Within DFT-PBEsol, HfNb4C5 [I4/mmm] is found to have a volume of the unit cell of 224.6 Å³, a number of formula units Z of 2 and a volume per atom of 11.23 Å³.